Calculated properties

| crystal | symmetry | theory | result |
|---|---|---|---|
| CrVS3 | No. 11 | r²SCAN | EFG Vzz (Cr) -0.41 ×10²¹ V/m²; electric field gradient asymmetry η at the chromium nucleus 0.39; magnitude of CQ(Cr) 1.47 MHz; highest Cr NQR frequency 0.756 MHz; EFG Vzz (V) 2.61 ×10²¹ V/m²; electric field gradient asymmetry η at the vanadium nucleus 0.65 |
| AgAl(SeO4)2 | No. 147 | r²SCAN | EFG Vzz (Ag) 2.95 ×10²¹ V/m²; electric field gradient asymmetry η at the silver nucleus 0.00; EFG Vzz (Al) -0.191 ×10²¹ V/m²; electric field gradient asymmetry η at the aluminum nucleus 0.00; magnitude of CQ(Al) 0.676 MHz; highest Al NQR frequency 0.203 MHz |
| SrSnTe2 | No. 123 | r²SCAN+rVV10 | EFG Vzz (Sr) 0.39 ×10²¹ V/m²; electric field gradient asymmetry η at the strontium nucleus 0.00; magnitude of CQ(Sr) 2.85 MHz; highest Sr NQR frequency 0.474 MHz; EFG Vzz (Sn) 1.12 ×10²¹ V/m²; electric field gradient asymmetry η at the tin nucleus 0.00 |
| Fr2AgMoCl6 | No. 225 | r²SCAN+U+rVV10 | EFG Vzz (Fr) 0.00 ×10²¹ V/m²; EFG Vzz (Ag) 0.029 ×10²¹ V/m²; electric field gradient asymmetry η at the silver nucleus 0.00; EFG Vzz (Mo) 0.00 ×10²¹ V/m²; EFG Vzz (Cl) 13.8 ×10²¹ V/m²; electric field gradient asymmetry η at the chlorine nucleus 0.00 |
| Mn3FeS4 | No. 215 | r²SCAN | EFG Vzz (Mn) -2.92 ×10²¹ V/m²; electric field gradient asymmetry η at the manganese nucleus 0.00; magnitude of CQ(Mn) 23.3 MHz; highest Mn NQR frequency 6.99 MHz; EFG Vzz (Fe) -12.2 ×10²¹ V/m²; electric field gradient asymmetry η at the iron nucleus 0.00 |
| MgCd2ZnO4 | No. 74 | r²SCAN | EFG Vzz (Mg) -0.60 ×10²¹ V/m²; electric field gradient asymmetry η at the magnesium nucleus 0.03; magnitude of CQ(Mg) 2.89 MHz; highest Mg NQR frequency 0.867 MHz; EFG Vzz (Zn) -1.79 ×10²¹ V/m²; electric field gradient asymmetry η at the zinc nucleus 0.30 |
| Ca2Ir2Si2C | No. 12 | r²SCAN | EFG Vzz (Ca) 0.43 ×10²¹ V/m²; electric field gradient asymmetry η at the calcium nucleus 0.50; magnitude of CQ(Ca) 0.421 MHz; highest Ca NQR frequency 0.088 MHz; EFG Vzz (Si) 2.93 ×10²¹ V/m² |
| CsK3Ag2Sb2 | No. 6 | r²SCAN+rVV10 | EFG Vzz (Cs) -6.21 ×10²¹ V/m²; electric field gradient asymmetry η at the cesium nucleus 0.05; magnitude of CQ(Cs) 0.515 MHz; highest Cs NQR frequency 0.110 MHz; EFG Vzz (Ag) -18.9 ×10²¹ V/m²; electric field gradient asymmetry η at the silver nucleus 0.14 |